Computed values

crystal; symmetry; functional; net magnetic moment [μB per formula unit]
Lu3Pt2Ga9; Immm; r2SCAN; 0.00
NaCo2BiO4; P4/nmm; r2SCAN; 0.01
Hf4TaN5; R-3m; r2SCAN; 0.00
Al3VO6; Pc; r2SCAN+U; 0.00
ZrMo2O6; Pnnm; r2SCAN; 0.00
AgAlS2; Pna21; r2SCAN+rVV10; 0.00
GeP; P4/mmm; r2SCAN; 0.00
Rb2GeS3; C2/m; r2SCAN+rVV10; 0.00